First-principles data

- AlNiLi2 (space group F-43m): r²SCAN shear modulus G 37 GPa, modulus of elasticity 95 GPa
- ordered W0.5Mo0.5SeS (space group P3m1): r2SCAN+rVV10 shear modulus G 39.2 GPa, modulus of elasticity 95.1 GPa, Poisson ratio 0.21, calculated density 7.19 g cm⁻³, modulus of hydrostatic compression 40.1 GPa, universal elastic anisotropy index 5.0
- Th2Zn17-type Zn17Sm2: r²SCAN shear modulus G 64.0 GPa, modulus of elasticity 156 GPa, Poisson ratio 0.22, calculated density 7.88 g cm⁻³, modulus of hydrostatic compression 94.1 GPa, universal elastic anisotropy index 0.03
- C9H13EuN4O9 (space group P-1): r2SCAN+rVV10 shear modulus G 17.6 GPa, modulus of elasticity 44.9 GPa, Poisson ratio 0.28, calculated density 2.48 g cm⁻³, modulus of hydrostatic compression 29.4 GPa, universal elastic anisotropy index 2.7